Simulation summary

Calculations on K4BeAs2 (space group R-3m, rhombohedral) with PBEsol (remark: doubtful) yield a ⟨ε∞⟩ of 4.708 and a polarization-averaged long-wavelength refractive index of 2.170.

Calculations on Li2Au2TiS4 (space group I-42m, tetragonal) with SG4 yield a ⟨ε∞⟩ of 6.898 and a polarization-averaged long-wavelength refractive index of 2.626.

With PBEsol, we obtain for K4SnPbSe2Te2 (space group Pm, monoclinic) (remark: doubtful) a ⟨ε∞⟩ of 6.053 and a polarization-averaged long-wavelength refractive index of 2.460.

With r2SCAN, we obtain for RaSnCl3F3 (space group P1, triclinic) a ⟨ε∞⟩ of 2.569 and a polarization-averaged long-wavelength refractive index of 1.603.

With PBEsol, we obtain for Sr4SnTe5 (space group I4/mmm, tetragonal) (-0.75% uniaxial strain along [001]) (remark: doubtful) a ⟨ε∞⟩ of 10.69 and a polarization-averaged long-wavelength refractive index of 3.269.

Calculations on KCaP (space group P4/nmm) with PBEsol (remark: doubtful) yield a ⟨ε∞⟩ of 8.289 and a polarization-averaged long-wavelength refractive index of 2.879.

With r2SCAN, we obtain for FrICl2 (space group R-3m, rhombohedral) a ⟨ε∞⟩ of 3.246, a polarization-averaged long-wavelength refractive index of 1.802 and a linear birefringence (e-ray index minus o-ray index) of 0.448.

With PBEsol, we obtain for NaIrSSe (space group R3m, rhombohedral) (remark: doubtful) a ⟨ε∞⟩ of 11.56 and a polarization-averaged long-wavelength refractive index of 3.400.

Calculations on BeZnCdTe3 (space group Cc, monoclinic) with PBEsol yield a ⟨ε∞⟩ of 8.566 and a polarization-averaged long-wavelength refractive index of 2.927.

Calculations on Ge4O2SBr2 (space group C2/m, monoclinic) with PBEsol (remark: doubtful) yield a ⟨ε∞⟩ of 9.231 and a polarization-averaged long-wavelength refractive index of 3.038.

With PBEsol, we obtain for ZnCd5S4Se2 (space group Cm, monoclinic) (remark: doubtful) a ⟨ε∞⟩ of 6.732 and a polarization-averaged long-wavelength refractive index of 2.595.

With r2SCAN, we obtain for LuInC3N6 (space group R3, rhombohedral) a ⟨ε∞⟩ of 3.770, a polarization-averaged long-wavelength refractive index of 1.942 and a linear birefringence (e-ray index minus o-ray index) of 0.530.